Simulation summary

[r²SCAN] BaCd in No. 221: unit-cell volume = 76.26 Å³, number of atoms in the cell = 2
[GGA-PBE] Ba₂BiNbO₆ in No. 36: unit-cell volume = 820.0 Å³, number of atoms in the cell = 40
[GGA-PBEsol] ThPd in No. 62: unit-cell volume (8 atoms) = 188.3 Å³, volume per atom = 23.54 Å³
[r²SCAN] LiScRhPt in No. 216: unit-cell volume (Z = 4) = 238.7 Å³
[vdW-DF-cx] SrPdH₂ in No. 166: unit-cell volume (hexagonal axes) = 200.3 Å³, number of formula units Z = 3, volume per atom = 16.69 Å³
[r²SCAN] MnZn₄Se₅ in No. 160: unit-cell volume (hexagonal axes, Z = 3) = 698.8 Å³, volume per atom = 23.29 Å³
[r2SCAN+rVV10] LiSmTe₂ in No. 166: unit-cell volume (hexagonal axes) = 352.7 Å³, number of atoms in the cell = 12, volume per atom = 29.39 Å³
[r²SCAN] CaPt in No. 221: unit-cell volume = 41.56 Å³, number of formula units Z = 1
[r²SCAN] SrLa₅Ni₂N₆ in No. 129: unit-cell volume = 496.2 Å³, number of formula units Z = 2
[r²SCAN] La₂CuAg in No. 26: unit-cell volume = 214.0 Å³, number of formula units Z = 2
[r2SCAN+rVV10] RbK2Ag3P2 in R-3m: unit-cell volume (hexagonal axes, Z = 3) = 628.3 Å³, volume per atom = 26.18 Å³
[GGA-PBE] SbBO₃ in No. 146: unit-cell volume (hexagonal axes) = 1542 Å³, number of formula units Z = 9
[AM05] Fe3NiN4 in P-43m: unit-cell volume = 74.27 Å³, number of atoms in the cell = 8
[r²SCAN] ZrCuGeP in No. 129: unit-cell volume = 125.6 Å³, number of formula units Z = 2, volume per atom = 15.70 Å³
[rev-vdW-DF2] WReS2Se2 in Cm: unit-cell volume (Z = 2) = 229.9 Å³, volume per atom = 19.16 Å³
[HSE] zirconium dialuminide (ZrAl₂) in No. 191: unit-cell volume = 53.63 Å³, number of atoms in the cell = 3
[r²SCAN] tungsten(VI) oxide (WO₃) in No. 113: unit-cell volume = 572.4 Å³, number of formula units Z = 10
[GGA-PBEsol] MgBe₂P₂ in No. 164: unit-cell volume = 70.37 Å³, number of atoms in the cell = 5
[r²SCAN] La₂HfO₄ in No. 64: unit-cell volume (28 atoms) = 483.8 Å³
[r²SCAN] Ra₂H₃Cl in No. 164: unit-cell volume = 136.8 Å³, number of atoms in the cell = 6
[PBE+D3] MgCd3O4 in Pm-3m: unit-cell volume = 102.7 Å³, number of formula units Z = 1
[r2SCAN+rVV10] SrAg4Sb2 in R-3m: unit-cell volume (hexagonal axes, 21 atoms) = 483.4 Å³
[WC] RuMg in No. 123: unit-cell volume = 30.60 Å³, number of atoms in the cell = 2, volume per atom = 15.30 Å³
[r2SCAN+rVV10] Ca₂AlGeO₆ in No. 14: unit-cell volume = 205.2 Å³, number of formula units Z = 2
[r²SCAN] indium nitride (InN) in No. 194: unit-cell volume = 52.10 Å³, number of atoms in the cell = 4, volume per atom = 13.03 Å³
[r²SCAN] WRu₃ in No. 25: unit-cell volume (4 atoms) = 56.34 Å³
[GFN1-xTB (tight binding)] GeC₃ in No. 187: unit-cell volume = 55.84 Å³, number of formula units Z = 1
[r²SCAN] KCaWNbO₆ in No. 216: unit-cell volume = 499.9 Å³, number of formula units Z = 4
[BLYP] erbium monosilicide (ErSi) in No. 63: unit-cell volume (8 atoms) = 174.8 Å³, volume per atom = 21.85 Å³
[r²SCAN] LaCuZnGa₂ in No. 119: unit-cell volume = 189.3 Å³, number of atoms in the cell = 10
[GGA-PBEsol] Ba3LaZn4 in P4/mmm: unit-cell volume (Z = 1) = 238.9 Å³
[r2SCAN+rVV10] WF4 in Immm: unit-cell volume = 255.2 Å³, number of atoms in the cell = 20